Simulation summary

Na2BaS4 (I4/mcm)
functional: HSE06 hybrid DFT
theoretical least direct gap: 3.02 eV
theoretical band gap with spin-orbit coupling: 2.51 eV

monoclinic Co2HfSb2Ti (Pm, No. 6)
functional: HSE06 hybrid DFT
theoretical least direct gap: 1.42 eV
theoretical band gap with spin-orbit coupling: 1.42 eV
theoretical least direct gap with spin-orbit coupling: 1.43 eV

Li2SrZrO4 (I-42m)
functional: HSE06 hybrid DFT
theoretical least direct gap: 6.69 eV
theoretical band gap with spin-orbit coupling: 6.03 eV

triclinic C16H20F12O4 (P-1, No. 2)
functional: r2SCAN+rVV10
theoretical least direct gap: 6.84 eV